crystal & space group & functional & result \\
\hline
orthorhombic KSi$_2$BO$_6$ & No. 19 & r²SCAN & unit cell volume 489.6 Å³; number of formula units Z 4 \\
NdPd3H4 & C2 & r²SCAN+rVV10 & cell volume (32 atoms) 345.3 Å³; volume per atom 10.79 Å³ \\